First-principles data

crystal & symmetry & method & result \\
\hline
KAgF2 & R-3m & PBEsol & unit cell volume (hexagonal axes, 12 atoms) 253.5 Å³ \\
rock salt lead telluride & - & RPBE & unit cell volume (8 atoms) 293.1 Å³; volume per atom 36.63 Å³ \\